First-principles data

## HfSe [P-6m2, #187]
G0W0@r2SCAN results
G0W0 quasiparticle lifetime of electrons 2 eV above the Fermi level: 13.2 fs
electron inelastic mean free path λ at 2 eV in the G0W0 approximation: 7.8 nm
electron inelastic mean free path λ at 5 eV in the G0W0 approximation: 1.1 nm
G0W0 quasiparticle lifetime of holes 2 eV below the Fermi level: 11.8 fs
hole λ_inel (2 eV, G₀W₀): 5.0 nm

## Au4Pt [R-3m, #166]
G0W0@r2SCAN results
G0W0 quasiparticle lifetime of electrons 2 eV above the Fermi level: 14.3 fs
electron inelastic mean free path λ at 2 eV in the G0W0 approximation: 18.7 nm
electron inelastic mean free path λ at 5 eV in the G0W0 approximation: 3.8 nm
G0W0 quasiparticle lifetime of holes 2 eV below the Fermi level: 7.2 fs
hole λ_inel (2 eV, G₀W₀): 2.6 nm

## ITe3Zr5 [Cm, #8], start: r²SCAN
G0W0@r2SCAN results
G0W0 quasiparticle lifetime of electrons 2 eV above the Fermi level: 6.3 fs
electron inelastic mean free path λ at 2 eV in the G0W0 approximation: 1.7 nm
G0W0 quasiparticle lifetime of holes 2 eV below the Fermi level: 3.8 fs
hole λ_inel (2 eV, G₀W₀): 0.8 nm
electron inelastic mean free path λ at 5 eV in the G0W0 approximation: 0.4 nm

## Au4NaSr2 [P-1, #2], start: r²SCAN
G0W0@r2SCAN results
G0W0 quasiparticle lifetime of electrons 2 eV above the Fermi level: 4.9 fs
electron inelastic mean free path λ at 2 eV in the G0W0 approximation: 1.77 nm
G0W0 quasiparticle lifetime of holes 2 eV below the Fermi level: 7.4 fs
hole λ_inel (2 eV, G₀W₀): 2.8 nm
electron inelastic mean free path λ at 5 eV in the G0W0 approximation: 0.5 nm

## AlB2-type magnesium diboride
G0W0@r2SCAN results
G0W0 quasiparticle lifetime of electrons 2 eV above the Fermi level: 6.9 fs
electron inelastic mean free path λ at 2 eV in the G0W0 approximation: 9.4 nm
electron inelastic mean free path λ at 5 eV in the G0W0 approximation: 2.6 nm
G0W0 quasiparticle lifetime of holes 2 eV below the Fermi level: 4.5 fs
hole λ_inel (2 eV, G₀W₀): 3.9 nm

## BaTaSe3 [P63/mmc]
G0W0@r2SCAN results
G0W0 quasiparticle lifetime of electrons 2 eV above the Fermi level: 4.3 fs
electron inelastic mean free path λ at 2 eV in the G0W0 approximation: 1.4 nm
electron inelastic mean free path λ at 5 eV in the G0W0 approximation: 1.0 nm
G0W0 quasiparticle lifetime of holes 2 eV below the Fermi level: 5.1 fs
hole λ_inel (2 eV, G₀W₀): 1.9 nm

## Au5CdSi [Cm, #8]
G0W0@r2SCAN results
G0W0 quasiparticle lifetime of electrons 2 eV above the Fermi level: 15.1 fs
electron inelastic mean free path λ at 2 eV in the G0W0 approximation: 13.4 nm
electron inelastic mean free path λ at 5 eV in the G0W0 approximation: 2.4 nm
G0W0 quasiparticle lifetime of holes 2 eV below the Fermi level: 16.1 fs
hole λ_inel (2 eV, G₀W₀): 11.5 nm

## Sb2SrZn2 [P-3m1, #164]
G0W0@r2SCAN results
G0W0 quasiparticle lifetime of electrons 2 eV above the Fermi level: 31.2 fs
electron inelastic mean free path λ at 2 eV in the G0W0 approximation: 17.3 nm
electron inelastic mean free path λ at 5 eV in the G0W0 approximation: 3.0 nm
G0W0 quasiparticle lifetime of holes 2 eV below the Fermi level: 19.0 fs
hole λ_inel (2 eV, G₀W₀): 9.3 nm